Calculated properties

compound, space group, case, method, remark, result
Pt2CoAl4, P4/mmm, -, HISS, -, density of electronic states g(E) within roughly 0.2 eV on either side of the Fermi level 0.210 states/eV per atom; spin polarization P close to the Fermi level 24.23 %; GH 74.94 GPa; E_Hill 194.6 GPa; single-crystal elastic constant C11 288.5 GPa; single-crystal elastic constant C12 68.48 GPa
rhombohedral Al3B2P4Sb, #160, on the lattice of Al3B2As4Sb, N12, -, density of electronic states g(E) within roughly 0.2 eV on either side of the Fermi level 0.143 states/eV per atom
tetragonal GdAu2Si2, #139, -, DFT-PBEsol, -, density of electronic states g(E) within roughly 0.2 eV on either side of the Fermi level 0.325 states/eV per atom; spin polarization P close to the Fermi level -23.91 %; max. atomic spin moment ms 6.747 μ_B
tetragonal La2AsTe, #123, -, DFT-PBEsol, -, density of electronic states g(E) within roughly 0.2 eV on either side of the Fermi level 0.406 states/eV per atom; average band velocity magnitude at EF 6.442 10⁵ m/s; GH 36.12 GPa; E_Hill 91.99 GPa; single-crystal elastic constant C11 114.3 GPa; single-crystal elastic constant C12 71.32 GPa
rhombohedral Mg2IrZnO6, #146, +4.5% shear strain between [11-20] and [0001], optB88-vdW, -, density of electronic states g(E) within roughly 0.2 eV on either side of the Fermi level 0.707 states/eV per atom
orthorhombic La2Ir2Au, #71, -, TM, -, density of electronic states g(E) within roughly 0.2 eV on either side of the Fermi level 0.698 states/eV per atom
cubic Ni3In, #221, -1% uniaxial strain along [110], DFT (LDA), -, density of electronic states g(E) within roughly 0.2 eV on either side of the Fermi level 1.194 states/eV per atom; average band velocity magnitude at EF 2.119 10⁵ m/s; spin polarization P close to the Fermi level -34.80 %; max. atomic spin moment ms 0.201 μ_B
orthorhombic TaNb2N3, #71, at 3 GPa, WC, -, density of electronic states g(E) within roughly 0.2 eV on either side of the Fermi level 0.458 states/eV per atom
tetragonal ZrMoN, #129, -, SCAN, -, density of electronic states g(E) within roughly 0.2 eV on either side of the Fermi level 0.390 states/eV per atom
Co2NiPd, P21/m, -, DFT-PBEsol, -, density of electronic states g(E) within roughly 0.2 eV on either side of the Fermi level 1.111 states/eV per atom; spin polarization P close to the Fermi level -73.84 %; GH 96.96 GPa; E_Hill 253.5 GPa; max. atomic spin moment ms 1.790 μ_B; Voigt-Reuss-Hill Poisson ratio ν_VRH 0.307
trigonal ZrPtSe2Te2, #156, -, DFT-HSE06, -, density of electronic states g(E) within roughly 0.2 eV on either side of the Fermi level 0.106 states/eV per atom
monoclinic BaSrPtBr, #11, -, optB88-vdW, -, density of electronic states g(E) within roughly 0.2 eV on either side of the Fermi level 0.388 states/eV per atom
La2SnO, -, "(001) thin film, about 9 Å thick (on the ordered crystal's own axes), with Pr for the outermost La", DFT-PBEsol, -, density of electronic states g(E) within roughly 0.2 eV on either side of the Fermi level 1.923 states/eV per atom; spin polarization P close to the Fermi level 86.32 %; max. atomic spin moment ms 1.951 μ_B
tetragonal Mg4ScSe5, #139, -, rev-vdW-DF2, -, density of electronic states g(E) within roughly 0.2 eV on either side of the Fermi level 0.256 states/eV per atom
tetragonal Mn5Fe4Pd, #123, -, optPBE-vdW, -, density of electronic states g(E) within roughly 0.2 eV on either side of the Fermi level 1.105 states/eV per atom; spin polarization P close to the Fermi level 49.21 %; max. atomic spin moment ms 3.206 μ_B
rhombohedral Ti2SnN, #166, -, WC, -, density of electronic states g(E) within roughly 0.2 eV on either side of the Fermi level 0.711 states/eV per atom; average band velocity magnitude at EF 3.809 10⁵ m/s
Zr3NO, R-3, -, DFT (LDA), -, density of electronic states g(E) within roughly 0.2 eV on either side of the Fermi level 0.499 states/eV per atom
LuFeNO, P4/mmm, -, r²SCAN+rVV10, "doubtful: the run may have ended in a false, metastable or unconverged electronic or spin state", density of electronic states g(E) within roughly 0.2 eV on either side of the Fermi level 0.412 states/eV per atom; average band velocity magnitude at EF 1.906 10⁵ m/s; spin polarization P close to the Fermi level -99.66 %
hexagonal FeCo4Mn, #191, -, DFT (LDA), doubtful, density of electronic states g(E) within roughly 0.2 eV on either side of the Fermi level 1.234 states/eV per atom; spin polarization P close to the Fermi level -25.53 %; max. atomic spin moment ms 2.390 μ_B
tetragonal BaLa2InN, #123, -, MS-B86bl, -, density of electronic states g(E) within roughly 0.2 eV on either side of the Fermi level 0.719 states/eV per atom
monoclinic CuPt7Ge2, #8, -, DFT-r2SCAN, doubtful, density of electronic states g(E) within roughly 0.2 eV on either side of the Fermi level 0.481 states/eV per atom
trigonal SnV2Te3Se3, #156, -, DFT (LDA), -, density of electronic states g(E) within roughly 0.2 eV on either side of the Fermi level 0.757 states/eV per atom; spin polarization P close to the Fermi level 48.24 %; max. atomic spin moment ms 1.115 μ_B
orthorhombic TaMoCo2, #65, -, DFT-HSE06, -, density of electronic states g(E) within roughly 0.2 eV on either side of the Fermi level 0.650 states/eV per atom; average band velocity magnitude at EF 5.629 10⁵ m/s
hexagonal TiSe2, #186, +1.6% biaxial strain in the (0001) plane, HSE06+D3(BJ), -, density of electronic states g(E) within roughly 0.2 eV on either side of the Fermi level 0.149 states/eV per atom; strain energy Es 3.912 meV/atom; average in-plane stress (σxx + σyy)/2 (tensile > 0) 1.993 GPa
tetragonal SnTe, #139, -, DFT (LDA), -, density of electronic states g(E) within roughly 0.2 eV on either side of the Fermi level 0.189 states/eV per atom; average band velocity magnitude at EF 5.002 10⁵ m/s
BaPtIn3, P4/nmm, "(100) surface, 7.2 Å film", DFT-r2SCAN, -, density of electronic states g(E) within roughly 0.2 eV on either side of the Fermi level 0.663 states/eV per atom
monoclinic W4Ir3RhCo2, #5, -, DFT-PBEsol, doubtful, density of electronic states g(E) within roughly 0.2 eV on either side of the Fermi level 0.894 states/eV per atom
CrB-type ScSi, #63, -, HISS, -, density of electronic states g(E) within roughly 0.2 eV on either side of the Fermi level 0.385 states/eV per atom; average band velocity magnitude at EF 5.999 10⁵ m/s
hexagonal ScSi2, #191, -, DFT-r2SCAN, -, density of electronic states g(E) within roughly 0.2 eV on either side of the Fermi level 0.593 states/eV per atom; average band velocity magnitude at EF 6.188 10⁵ m/s
WC-type MoP, -, "+2% biaxial strain in the (11-20) plane, other dimensions held", r²SCAN+D3(BJ), -, density of electronic states g(E) within roughly 0.2 eV on either side of the Fermi level 0.383 states/eV per atom; average band velocity magnitude at EF 6.249 10⁵ m/s; strain energy Es 20.64 meV/atom; average in-plane stress (σxx + σyy)/2 (tensile > 0) 11.13 GPa
tetragonal MoVIr2, #123, on the lattice of NbVIr2, SCAN, -, density of electronic states g(E) within roughly 0.2 eV on either side of the Fermi level 0.812 states/eV per atom; average band velocity magnitude at EF 4.446 10⁵ m/s
orthorhombic Hf3GaC, #63, -, DFT-r2SCAN, -, density of electronic states g(E) within roughly 0.2 eV on either side of the Fermi level 0.483 states/eV per atom